{"formula": "stannite Ag₂CoSnS₄", "case": "(100) in-plane biaxial strain of +1.6%, no out-of-plane cell relaxation", "xc": "r2SCAN+rVV10", "total magnetic moment per atom [μB/atom]": 0.0}
{"formula": "RbNaNb2Se4", "sg": "P21/m", "xc": "r2SCAN+rVV10", "total magnetic moment per atom [μB/atom]": 0.0}
{"formula": "Zr-Co-Rh-In compound ZrCoRhIn", "sg": "F4̄3m, no. 216", "xc": "DFT-r2SCAN", "total magnetic moment per atom [μB/atom]": 0.0}
{"formula": "Sr3Fe2VO9", "sg": "P-3m1", "xc": "r2SCAN+U", "total magnetic moment per atom [μB/atom]": 0.0}
{"formula": "vanadium gold beryllium antimonide VAu₅BeSb₃", "sg": "Fmmm, no. 69", "xc": "r2SCAN+rVV10", "total magnetic moment per atom [μB/atom]": 0.0}
{"formula": "Hf-Zr-Ni compound HfZr₅Ni₃", "sg": "Fmmm, no. 69", "xc": "DFT-r2SCAN", "total magnetic moment per atom [μB/atom]": 0.0}
{"formula": "NaSr₂YOs₄Si₄", "sg": "P4/mmm, no. 123", "xc": "DFT-r2SCAN", "total magnetic moment per atom [μB/atom]": 0.0}
{"formula": "scandium nitride Sc₇N", "sg": "P6₃/mmc, no. 194", "xc": "DFT-r2SCAN", "remark": "the magnetic order is undecided", "total magnetic moment per atom [μB/atom]": 0.0}